Simulation summary

[VASP (PBEsol)] cubic GaN crystal with 10^18.5 magnesium atoms per cubic centimeter, grown at 1200 °C and anion share 1 in a hydrogen ambient of 10^−1 bar and subsequently heat-treated at 900 °C (remark: hydrogen from H2 or its compound with the anion, whichever gives it the lower chemical potential): acceptor transition level relative to the VBM = 0.127 eV
[HSE06 with PBEsol spin-orbit and vibrational shifts] Cu₂O grown at 1000 °C (anion share 1) with Na at a doping level of 10^18 cm⁻³: acceptor transition level relative to the VBM = 0.145 eV
[our DFT code (r2SCAN)] Cu2O, doped with 10^18 cm⁻³ Na and 10^20.5 cm⁻³ Ag, grown at 875 °C with anion share 1 and 10^0 bar of hydrogen, annealed at 600 °C (remark: hydrogen from H2 or its compound with the anion, whichever gives it the lower chemical potential): acceptor transition level relative to the VBM = 0.145 eV, log10 of the compensating charge density in cm⁻³ = 16.08, supersaturation Δμ = 0.0430 eV
[our DFT code (r2SCAN)] 10^17 cm⁻³ Mg-doped 4H-SiC from growth at 1950 °C and anion share 1: acceptor transition level relative to the VBM = 0.268 eV, supersaturation Δμ = -0.190 eV
[VASP (PBEsol)] WSe2, doped with 10^19.8 cm⁻³ Ti, grown at 1100 °C with anion share 0.76: acceptor transition level relative to the VBM = 0.195 eV, log₁₀ of the solute saturation concentration in cm⁻³ = 19.88, supersaturation Δμ = -0.0375 eV
[VASP (PBEsol)] solid solution of 50 mol% ZnTe in MgTe, P-doped at a level of 10^18 cm⁻³, after growth at 600 °C with anion share 0: acceptor transition level relative to the VBM = 0.126 eV
[VASP (PBEsol with hybrid band edges)] crystal of GeO₂ with gallium doping of 10^18.5 per cm³, thermally annealed at 1025 °C following 1300 °C growth at anion share 1 under hydrogen at 10^−3 bar (remark: hydrogen from H2 or its compound with the anion, whichever gives it the lower chemical potential): acceptor transition level relative to the VBM = 0.178 eV
[VASP (PBEsol with hybrid band edges)] germanium-doped AlSb containing 10 mol% GaSb, with a dopant concentration of 10^19.33 cm⁻³, after growth in 10^−3 bar of hydrogen at 700 °C and anion share 0 followed by annealing at 350 °C: acceptor transition level relative to the VBM = 0.0290 eV, log₁₀ of the solute saturation concentration in cm⁻³ = 19.76
[our DFT code (r2SCAN)] solid solution of 10 mol% CdTe in ZnTe, Li-doped at a level of 10^20.7 cm⁻³, after growth at 1000 °C with anion share 1: acceptor transition level relative to the VBM = 0.0452 eV
[HSE (25% exact exchange, 33% in cubic BN)] cubic BN, doped with 10^19.4 cm⁻³ Be, grown at 1700 °C with anion share 1: acceptor transition level relative to the VBM = 0.251 eV
[HSE (33% exact exchange)] SnSe grown at 200 °C (anion share 1) with Na at a doping level of 10^19.45 cm⁻³: acceptor transition level relative to the VBM = 0.00300 eV
[VASP (PBEsol with hybrid band edges)] crystal of CuScO₂ with magnesium doping of 10^20.5 per cm³, thermally annealed at 450 °C following 450 °C growth at anion share 1 and copper share 0.5 under hydrogen at 10^−0.5 bar (remark: hydrogen from H2 or its compound with the anion, whichever gives it the lower chemical potential): acceptor transition level relative to the VBM = 0.256 eV
[VASP (PBEsol with hybrid band edges)] crystal of ZnO with sodium doping of 10^18.3 per cm³, thermally annealed at 800 °C following 1000 °C growth at anion share 0.9 under hydrogen at 10^−0.5 bar (remark: hydrogen from H2 or its compound with the anion, whichever gives it the lower chemical potential): acceptor transition level relative to the VBM = 0.579 eV
[HSE (33% exact exchange) defect calculations] InP grown at 950 °C (anion share 0.7) with Mg at a doping level of 10^17.8 cm⁻³: acceptor transition level relative to the VBM = 0.0331 eV
[HSE06 with PBEsol spin-orbit shift] solid solution of 15 mol% MoSe₂ in WSe₂, Nb-doped at a level of 10^20.67 cm⁻³, after growth at 1075 °C with anion share 0.84: acceptor transition level relative to the VBM = 0.141 eV
[HSE (33% exact exchange)] cubic solid solution of 20% AlN in GaN doped with magnesium to 10^16.2 cm⁻³, grown at 950 °C with an anion share of 1 and a hydrogen partial pressure of 10^0 bar, and post-annealed at 800 °C (remark: hydrogen from H2 or its compound with the anion, whichever gives it the lower chemical potential): acceptor transition level relative to the VBM = 0.497 eV